With WC, we obtain for BaTeF6 (C2/m) a computed bandgap of 4.42 eV.

With DFT-r2SCAN, we obtain for Cd3HgSTe3 (P3m1) (ε = -1.5% along [11-20], all other strain components zero) a computed bandgap of 0.22 eV.